Calculated properties

Formula & Space group & measured & Theory & Result \\
\hline
NbSiC$_2$ & R3m & - & LAK & average DOS within approximately ±0.2 eV of the Fermi level 0.435 states/eV per atom; avg. Fermi velocity v$_F$ 3.419 10⁵ m/s \\
ordered Zr$_{0.5}$Ti$_{0.5}$Ge & R$\bar{3}$m & - & PBEsol & average DOS within approximately ±0.2 eV of the Fermi level 0.267 states/eV per atom; avg. Fermi velocity v$_F$ 4.008 10⁵ m/s; direction-averaged Drude plasma frequency 2.278 eV; Drude plasma frequency for light polarized in the basal plane 2.090 eV; Drude plasma energy ħω_p along the c axis 2.614 eV; directionally averaged resistivity–mean free path product 38.99 10⁻¹⁶ Ω m² \\
hexagonal close-packed metallic silver & - & Ag (Fm-3m): plasma energy = 9.1 eV (Drude model parameter), plasma energy = 9.12 eV (Drude model), plasma energy = 9.2 eV (Drude fit with constant interband permittivity) & PBEsol & average DOS within approximately ±0.2 eV of the Fermi level 0.290 states/eV per atom; avg. Fermi velocity v$_F$ 12.86 10⁵ m/s; direction-averaged Drude plasma frequency 9.027 eV; Drude plasma frequency for light polarized in the basal plane 9.018 eV; Drude plasma energy ħω_p along the c axis 9.047 eV; directionally averaged resistivity–mean free path product 8.225 10⁻¹⁶ Ω m² \\
TaWN$_2$ & P$\bar{6}$m2 & - & LDA & average DOS within approximately ±0.2 eV of the Fermi level 0.393 states/eV per atom; avg. Fermi velocity v$_F$ 5.723 10⁵ m/s \\